Simulation summary

Calculations on FeIr2W (#47) with r2SCAN yield a formation energy per atom of -0.23 eV atom⁻¹.